DFT results

Crystal	Symmetry	Functional	Result
GaTaOBr4	C2	r2SCAN+rVV10	electron effective mass along c 0.39 m_e; b-axis electron effective mass 1.5 m_e
Ba3Al3P5	R-3c	r2SCAN+rVV10	in-plane (ab) electron effective mass 2.5 m_e; electron effective mass along c 1.6 m_e
Li3Ba2TaN4	C2/c	r2SCAN	electron effective mass at 3° from [10−1] 0.92 m_e; b-axis electron effective mass 1.1 m_e; electron effective mass at 5° from [101] 2.1 m_e
BaHf(BO3)2	R-3c	r2SCAN	in-plane (ab) electron effective mass 0.92 m_e; electron effective mass along c 2.9 m_e
WP4O12	C2/m	r2SCAN+U	electron effective mass me* at 12° from c 42 m_e
BaCuTiSe3	Cmcm	r2SCAN	electron effective mass along c 0.44 m_e; electron mass parallel to the a-axis 1.4 m_e; b-axis electron effective mass 18 m_e
Rb3MgCd2F9	P-3m1	r2SCAN	in-plane (ab) electron effective mass 0.50 m_e; electron effective mass along c 0.54 m_e
Rb3Tl(SeO4)2	P-3m1	r2SCAN	in-plane (ab) electron effective mass 0.47 m_e; electron effective mass along c 1.0 m_e
Sr7Mn4O12	P2_1/c	r2SCAN+U	me* (12° from [100]) 1.6 m_e; electron m* at 12° relative to the a–b plane normal 2.9 m_e; b-axis electron effective mass 6.4 m_e
ZrNb6Cl18	R-3	r2SCAN+rVV10	in-plane (ab) electron effective mass 6.8 m_e; electron effective mass along c 3.9 m_e
Tl2BaFe3F12	C2/m	r2SCAN+U	electron m* at 22° relative to the a–b plane normal 21 m_e
Ba2BiNpO6	C2/m	r2SCAN	electron m* at 23° relative to the a–b plane normal 14 m_e; b-axis electron effective mass 18 m_e
Na2ZnTi3O8	R3m	r2SCAN	in-plane (ab) electron effective mass 1.5 m_e; electron effective mass along c 10 m_e
Na3Al2(PO4)2F3	Cmc2_1	r2SCAN	electron mass parallel to the a-axis 0.52 m_e; b-axis electron effective mass 0.55 m_e; electron effective mass along c 0.56 m_e
NaAg2RhCl8	P-1	r2SCAN+rVV10	electron effective mass at 22° from [111] 2.7 m_e; electron effective mass at 14° from [10−1] 9.9 m_e; electron effective mass at 17° from [1−11] 10 m_e
Mg(HF)2(AsF6)2	P-1	r2SCAN+rVV10	electron effective mass at 19° from [1−10] 0.90 m_e; electron effective mass at 9° from [101] 0.94 m_e; electron effective mass at 17° from [11−1] 1.1 m_e
CsAmCl3	P4/mbm	r2SCAN+rVV10	in-plane (ab) electron effective mass 0.40 m_e; electron effective mass along c 0.37 m_e
Am(BF4)2	C2/m	r2SCAN	electron effective mass me* at 2° from c 0.58 m_e; b-axis electron effective mass 0.77 m_e; electron effective mass m* along a direction tilted 2° from the reciprocal axis a* 0.85 m_e
Cs2PbCo3F12	P-1	r2SCAN+U	electron effective mass at 10° from [1−10] 5.4 m_e; electron effective mass at 10° from [110] 16 m_e
PbCu2O2	C2/c	r2SCAN	electron effective mass me* at 3° from c 0.33 m_e; b-axis electron effective mass 0.45 m_e; electron effective mass m* along a direction tilted 3° from the reciprocal axis a* 0.59 m_e
CaZn2MnF8	I-4	r2SCAN+U	in-plane (ab) electron effective mass 0.51 m_e; electron effective mass along c 0.53 m_e
RbCoSbF6	P3	r2SCAN+U	in-plane (ab) electron effective mass 16 m_e
MgSb2F12	P-1	r2SCAN+rVV10	electron effective mass m* parallel to the reciprocal axis b* 0.77 m_e; electron effective mass at 3° from [10−1] 0.81 m_e; electron effective mass at 27° from [101] 0.83 m_e
ZrO2	Pnma	r2SCAN	electron effective mass along c 2.7 m_e; electron mass parallel to the a-axis 3.3 m_e; b-axis electron effective mass 4.3 m_e